2H-copper scandium oxide (space group P6₃/mmc); DFT (PBEsol); volume of the conventional unit cell (8 atoms): 100.2 Å³
HfZrNiP (space group P2₁/m); r2SCAN meta-GGA; volume of the conventional unit cell (8 atoms): 131.2 Å³
Mg₃Y₆Al₂In (space group Immm); DFT (PBEsol); volume of the conventional unit cell: 590.9 Å³; number of atoms in the cell: 24
hexagonal GeSb2Te4 (space group R-3m); DFT (PBE); volume of the conventional unit cell (hexagonal axes): 638.7 Å³; number of atoms in the cell: 21
Co₂Ni₃Pt₃ (space group Immm); r2SCAN meta-GGA; volume of the conventional unit cell (Z = 2): 200.8 Å³; volume per atom: 12.55 Å³
Pt₃Ag₂Cu₂ (space group C2/m); PET-OMat-S (machine-learned potential); volume of the conventional unit cell: 212.1 Å³; number of atoms in the cell: 14
LaPtSn₂Si (space group I4mm); MS1; volume of the conventional unit cell (10 atoms): 226.1 Å³; volume per atom: 22.61 Å³
Mg₄Pd₇Au (space group P1̄); r2SCAN meta-GGA; volume of the conventional unit cell (12 atoms): 188.2 Å³; volume per atom: 15.68 Å³
YAuAl (space group F4̄3m); MACE-MPA-0 (machine-learned potential); volume of the conventional unit cell: 294.0 Å³; number of atoms in the cell: 12
AgCu (space group Pm3̄m); LAK; volume of the conventional unit cell: 31.69 Å³; number of formula units Z: 1; volume per atom: 15.85 Å³
diaspore (HAlO₂) (space group Pnma); PBEsol+D3(BJ); volume of the conventional unit cell: 116.0 Å³; number of formula units Z: 4; volume per atom: 7.250 Å³
TaW₂Mo (space group Immm); HSEsol; volume of the conventional unit cell: 126.9 Å³; number of atoms in the cell: 8
Cu₃AsSe₄ (space group Pm); DFT (PBEsol); volume of the conventional unit cell: 170.0 Å³; number of formula units Z: 1; volume per atom: 21.25 Å³
PbSrBiSbO₆ (space group F4̄3m); r2SCAN50; volume of the conventional unit cell: 589.2 Å³; number of formula units Z: 4
RbTl2CdF5 (space group Immm); r2SCAN meta-GGA; volume of the conventional unit cell (Z = 2): 357.3 Å³
Sc₂AgGa₂ (space group P4/mbm); r2SCAN+D3(BJ)-ATM; volume of the conventional unit cell (10 atoms): 186.2 Å³
CoSe (cobalt monoselenide) (space group R3m); r2SCAN meta-GGA; volume of the conventional unit cell (hexagonal axes, 18 atoms): 285.3 Å³; volume per atom: 15.85 Å³
PtAg2CuIn2 (space group P3m1); SOGGA; volume of the conventional unit cell (6 atoms): 100.1 Å³
Nb₂TiC₃ (space group Immm); MACE-MPA-0 (machine-learned potential); volume of the conventional unit cell (12 atoms): 131.8 Å³
GaPb (space group P6₃/mmc); r2SCAN meta-GGA; volume of the conventional unit cell (4 atoms): 105.4 Å³
Zn₂OS (space group I4̄2d); DFT (PBEsol); volume of the conventional unit cell: 240.5 Å³; number of atoms in the cell: 16
CaCoSi (space group P4/nmm); r2SCAN meta-GGA; volume of the conventional unit cell (Z = 2): 109.3 Å³
NiSi (space group P63/mmc); GFN1-xTB (tight binding); volume of the conventional unit cell (Z = 2): 65.98 Å³
Ni₂InSn (space group Pmm2); DFT (PBE); volume of the conventional unit cell: 209.5 Å³; number of formula units Z: 3